Computed values

formula & space group & method & result \\
\hline
Pb5SnTe6 & C2/m & N12 & unit-cell volume 809.3 Å³; number of atoms in the cell 24 \\
Rh6LiBP3 & P-6m2, hexagonal & r²SCAN & unit-cell volume (11 atoms) 142.9 Å³ \\